Mo2 S1 Se7 Ti2 (P3m1) by rVV10 → unit cell volume 259.8 Å³, number of formula units Z 1
Ge3 Hf2 Ni4 Si1 Ti2 (Cm) by SevenNet-l3i5 (machine-learned potential) → unit cell volume 377.3 Å³, number of atoms in the cell 24
Sr5MgO6 (C2/m) by r2SCAN+D3(BJ)-ATM → unit cell volume (24 atoms) 378.0 Å³
PbSnI6 (R3) by PET-OMAD-S+D3(BJ) (machine-learned potential) → unit cell volume (hexagonal axes, 24 atoms) 880.6 Å³, volume per atom 36.69 Å³
Mo1 N2 V1 (P-3m1) by r2SCAN → unit cell volume (Z = 1) 37.26 Å³
In1 Sr2 Zn3 (Cm) by r2SCAN → unit cell volume 303.1 Å³, number of atoms in the cell 12
Fe4 Ni2 Pt1 (Cmmm) by r2SCAN → unit cell volume (140 atoms) 1701 Å³
SrPtGeSi (Cmcm) by r2SCAN → unit cell volume 331.5 Å³, number of formula units Z 4
Heusler LuNi2Sn (Fm-3m) by N12 → unit cell volume (16 atoms) 254.7 Å³
Al1 Cu1 Ti1 (P3m1) by PBEsol → unit cell volume (Z = 1) 43.30 Å³
Na3TcO2N2 (C2) by r2SCAN+rVV10 → unit cell volume (16 atoms) 251.2 Å³
Cl9 Cs3 Pb1 Sr2 (P-3m1) by PET-OMAD-S (machine-learned potential) → unit cell volume 532.5 Å³, number of formula units Z 1
ErNiSn (Pnma) by r2SCAN → unit cell volume (12 atoms) 236.0 Å³
HfSSe (P3m1) by PBE+D3(BJ) → unit cell volume (Z = 2) 139.3 Å³
HfTiSe2Te2 (P2/m) by optB88-vdW → unit cell volume 164.6 Å³, number of formula units Z 1
N1 Zr1 (P6_3/mmc) by PBEsol → unit cell volume (4 atoms) 49.14 Å³, volume per atom 12.28 Å³
As1 Ga5 N4 (Imm2) by PET-MAD-S 1.6 (machine-learned potential) → unit cell volume 261.4 Å³, number of atoms in the cell 20
Cs1 Ge2 La1 O6 (P4/mmm) by SevenNet-0 (machine-learned potential) → unit cell volume 122.7 Å³, number of formula units Z 1, volume per atom 12.27 Å³
BaCaTe2 (P63/mmc) by PBEsol → unit cell volume 288.4 Å³, number of formula units Z 2
Ba1 Cu3 O5 Sr1 (Pm) by PBEsol → unit cell volume 138.6 Å³, number of formula units Z 1
Ta4Pt (R-3m) by PBEsol → unit cell volume (hexagonal axes) 255.5 Å³, number of formula units Z 3
Pb2 S1 Se3 Sn2 (P3m1) by SOGGA11 → unit cell volume 276.4 Å³, number of atoms in the cell 8, volume per atom 34.55 Å³
Co1 Fe2 Mn1 Pt2 (P4/mmm) by r2SCAN → unit cell volume (6 atoms) 80.82 Å³, volume per atom 13.47 Å³
beta-TiCl3 by PBE+D3(BJ) → unit cell volume 186.7 Å³, number of atoms in the cell 8
Bi1 Br2 Sr2 (I4/mmm) by PBEsol → unit cell volume 348.8 Å³, number of atoms in the cell 10, volume per atom 34.88 Å³
Au1 H2 Na1 S2 (Pm) by r2SCAN → unit cell volume (6 atoms) 104.7 Å³
As1 Bi3 In4 (R3m) by HSE06 → unit cell volume (hexagonal axes) 858.6 Å³, number of atoms in the cell 24, volume per atom 35.78 Å³
Al1 Cu1 Mo1 (P4/nmm) by PBEsol → unit cell volume (Z = 2) 83.07 Å³
half-Heusler YNiSb by r2SCAN → unit cell volume 253.7 Å³, number of formula units Z 4, volume per atom 21.14 Å³
AuGa2 (Fm-3m) by PBEsol → unit cell volume 225.6 Å³, number of formula units Z 4
BaMg4SiSb2 (R-3m) by r2SCAN → unit cell volume (hexagonal axes, Z = 3) 676.1 Å³, volume per atom 28.17 Å³
Si1 V1 (Fm-3m) by PET-OMAD-S (machine-learned potential) → unit cell volume (8 atoms) 112.6 Å³